Computed values

We ran DFT (PBE) on tetragonal ordered LiMg0.5Hg0.5 (P4/mmm) and found that its unit cell volume (4 atoms) is 75.91 Å³. When rhombohedral ordered GaP0.4As0.4Sb0.2 (R3m) is calculated with PET-MAD-S 1.6+D3(BJ) (machine-learned potential), the unit cell volume (hexagonal axes) is 675.7 Å³ and the number of atoms in the cell is 30. When Nb4N2O (P-6m2) is calculated with MACE-MPA-0 (machine-learned potential), the unit cell volume (Z = 1) is 90.75 Å³. We ran r2SCAN+rVV10 on monoclinic B2TeF6 (C2) and found that its unit cell volume (Z = 6) is 833.8 Å³. We ran DFT (PBEsol) on trigonal CGeSi4 (P3m1) and found that its unit cell volume (Z = 1) is 101.5 Å³. We ran PET-OMAD-S (machine-learned potential) on tetragonal HfCd intermetallic (P4/nmm) and found that its unit cell volume (Z = 2) is 82.66 Å³ and its volume per atom is 20.67 Å³. We ran SevenNet-0 (machine-learned potential) on YZrNO2 (I212121) and found that its unit cell volume (20 atoms) is 274.2 Å³ and its volume per atom is 13.71 Å³. We ran DFT (PBE) on cubic GeSnO3 (Pm-3m) and found that its unit cell volume (Z = 1) is 67.73 Å³ and its volume per atom is 13.55 Å³.